First-principles data

Compound  Space group  Case  Theory  Surface energy σ [J/m^2]
Sc6Ru7Ga16  Fm-3m  (210) surface  r2SCAN+rVV10  1.79